Formula & Symmetry & Theory & Density [g/cm3] & Mean nearest-neighbour distance [Å] & Lattice parameter a [Å] & Cell parameter along the b axis [Å] & Unit-cell parameter c [Å] & Mean distance between the iridium site and the 10 closest atoms [Å] \\
\hline
Y2Ir2Ga & Immm, #71 & DFT (r2SCAN) & 10.44 & 2.716 & 4.116 & 5.803 & 8.418 & 2.880 \\